TlTmGeCl6 (space group P312)
functional: r2SCAN+rVV10
conventional cell volume (Z = 1): 270.3 Å³
volume per atom: 30.03 Å³

Be2ZnF6 (beryllium zinc fluoride) (space group C222, orthorhombic)
functional: r2SCAN meta-GGA
unit cell volume (Z = 2): 267.4 Å³

C18H12BrN3O3 (space group P-1)
functional: rVV10
cell volume V (Z = 2): 745.1 Å³
volume per atom: 10.07 Å³

RuPd2NiSi4 (space group Pm)
functional: GGA-PBEsol
volume of the unit cell: 107.9 Å³
number of formula units Z: 1
volume per atom: 13.48 Å³

BaB2H2 (space group P-3m1, trigonal)
functional: GGA-PBEsol
unit-cell volume: 54.50 Å³
number of atoms in the cell: 5

KYSe2 (potassium yttrium selenide) (space group P-3m1, trigonal)
functional: BLYP
volume of the conventional unit cell (Z = 1): 125.0 Å³
volume per atom: 31.25 Å³

CaZrMoO6 (calcium zirconium molybdenum oxide) (space group P312, trigonal)
functional: GGA-PBE
unit cell volume: 124.7 Å³
number of formula units Z: 1

strontium sulphate (SrSO4) (space group I41/a, tetragonal)
functional: HSE06 hybrid DFT
cell volume (Z = 4): 309.6 Å³

NbNiAl2 (space group I-4m2)
functional: PET-OMat-S (machine-learned potential)
unit cell volume: 118.6 Å³
number of formula units Z: 2

Zr3CN2 (space group P-3m1, trigonal)
functional: r2SCAN meta-GGA
unit cell volume: 74.46 Å³
number of atoms in the cell: 6
volume per atom: 12.41 Å³

YCoOsGe2 (yttrium cobalt osmium germanide) (space group I-4m2, tetragonal)
functional: AM05
conventional cell volume (Z = 2): 165.1 Å³
volume per atom: 16.51 Å³

La2Ni2GeP (space group Amm2, orthorhombic)
functional: SevenNet-0 (machine-learned potential)
unit cell volume (12 atoms): 244.3 Å³